Computed values

- Pd₄SrO₈ (R-3m, no. 166): PBEsol volume of the conventional unit cell (hexagonal axes) 578.3 Å³, number of atoms in the cell 39
- NiCoSi₂ (Pmc2₁, no. 26): SevenNet-l3i5 (machine-learned potential) unit cell volume (8 atoms) 95.81 Å³
- AgLuTe₂ (P3m1, no. 156): r2SCAN+rVV10 volume of the conventional unit cell 121.4 Å³, number of atoms in the cell 4
- Al₅Rh₂Ti (Cm, no. 8): PBEsol cell volume V 235.7 Å³, number of formula units Z 2
- ordered Mg₀.₅Zn₀.₅Se (P4/mmm, no. 123): WC cell volume (4 atoms) 77.27 Å³, volume per atom 19.32 Å³
- Heusler Ni2TiGa (Fm-3m): rev-vdW-DF2 unit cell volume 201.0 Å³, number of atoms in the cell 16
- AlInPd₂Ni₂Zr₂ (P-4m2, no. 115): r2SCAN unit cell volume 128.4 Å³, number of formula units Z 1
- W (Fm-3m, no. 225): r2SCAN+rVV10 unit cell volume 63.94 Å³, number of atoms in the cell 4
- ReOsRbO₈ (I-4, no. 82): r2SCAN unit cell volume (22 atoms) 457.2 Å³
- ZnNiMn₂ (P4mm, no. 99): r2SCAN volume of the conventional unit cell 51.88 Å³, number of atoms in the cell 4
- RbBeF3 (Pm-3m): r2SCAN0 cell volume 54.10 Å³, number of formula units Z 1
- Rh (Fm-3m): MACE-MPA-0 (machine-learned potential) unit cell volume 56.60 Å³, number of atoms in the cell 4, volume per atom 14.15 Å³
- TcSrLi₃N₃ (R-3, no. 148): r2SCAN cell volume V (hexagonal axes) 578.9 Å³, number of formula units Z 6
- Cs₂Te₅ (Cmcm, no. 63): r2SCAN+rVV10 unit cell volume (Z = 4) 1168 Å³
- In₂Co₆CN (Fm-3m, no. 225): GAM cell volume (40 atoms) 460.7 Å³, volume per atom 11.52 Å³
- SrLaAu3 (Cmcm): PET-MAD-S 1.6 (machine-learned potential) cell volume V (20 atoms) 536.2 Å³, volume per atom 26.81 Å³
- Al₂SSe₂ (Imm2, no. 44): PBEsol+D4 cell volume 227.8 Å³, number of atoms in the cell 10
- InLaOSe₂ (Aem2, no. 39): PBEsol unit-cell volume 448.4 Å³, number of atoms in the cell 20
- NbTaCs₂O₆ (Fm-3m, no. 225): PBE cell volume V 568.8 Å³, number of formula units Z 4, volume per atom 14.22 Å³
- CoV₂ (I4/mcm, no. 140): r2SCAN cell volume (12 atoms) 148.7 Å³
- In3Ga2P4Sb (R3m): r2SCAN+D3(BJ)-ATM cell volume V (hexagonal axes, 30 atoms) 747.6 Å³, volume per atom 24.92 Å³
- AgAsSe₂ (R-3m, no. 166): revPBE+D3 cell volume (hexagonal axes, Z = 3) 244.6 Å³, volume per atom 20.38 Å³
- ordered Cd₀.₆Zn₀.₄Se (Cm, no. 8): Stillinger-Weber (force field) cell volume V (20 atoms) 512.0 Å³
- YScWO6 (P-31c): r2SCAN conventional cell volume 229.5 Å³, number of formula units Z 2
- CsCdAsO4 (P21/m): r2SCAN cell volume 254.2 Å³, number of atoms in the cell 14
- cubic SnCsI₃: optB86b-vdW volume of the conventional unit cell 233.6 Å³, number of formula units Z 1, volume per atom 46.71 Å³
- NaHSe (P4/nmm): rev-vdW-DF2 unit cell volume (Z = 2) 129.0 Å³
- TaOsP (Pnma): r2SCAN volume of the unit cell 170.0 Å³, number of formula units Z 4, volume per atom 14.17 Å³
- L12 AuAg₃: r2SCAN conventional cell volume 69.35 Å³, number of formula units Z 1
- Al₂Cu₃La (P6/mmm, no. 191): vdW-DF-cx volume of the conventional unit cell (6 atoms) 100.0 Å³, volume per atom 16.67 Å³
- GaInSb₂ (Ima2, no. 46): WC unit cell volume 1029 Å³, number of formula units Z 8
- BaCa₃Hf₂O₉ (Pmc2₁, no. 26): r2SCAN unit cell volume (30 atoms) 427.2 Å³, volume per atom 14.24 Å³